Calculated properties

## Ge4SnSe5 (R-3m)
DFT-PBEsol results
cell volume (hexagonal axes): 697.2 Å³
number of formula units Z: 3

## monoclinic PdPt7Ge2 (Cm)
SevenNet-0 (machine-learned potential) results
cell volume V (20 atoms): 331.7 Å³

## δ-TaN (Fm-3m)
AM05 results
volume of the unit cell: 83.54 Å³
number of atoms in the cell: 8

## orthorhombic BaAl2TiO6 (Imm2)
DFT-PBE results
unit-cell volume (20 atoms): 222.0 Å³
volume per atom: 11.10 Å³

## orthorhombic LaIrGa3 (Fmm2)
rMS-RPBEl results
unit cell volume (Z = 4): 396.8 Å³
volume per atom: 19.84 Å³

## SrSiN2 (I-42d)
r2SCAN+rVV10 results
unit-cell volume: 208.3 Å³
number of atoms in the cell: 16

## tetragonal ZrAg2 (I4/mmm)
PET-OMAD-S (machine-learned potential) results
cell volume (Z = 2): 109.6 Å³
volume per atom: 18.27 Å³

## tetragonal NaHgSb (P4/nmm)
DFT-PBEsol results
conventional cell volume: 163.0 Å³
number of atoms in the cell: 6
volume per atom: 27.17 Å³